With DFT (r2SCAN), we obtain for triphylite (LiFePO4) a volume of the unit cell of 289.0 Å³ and a number of formula units Z of 4.

With PET-MAD-S 1.6+D3(BJ) (machine-learned potential), we obtain for PoTeSe4 (P2/m) a volume of the conventional unit cell of 341.7 Å³ and a number of atoms in the cell of 12.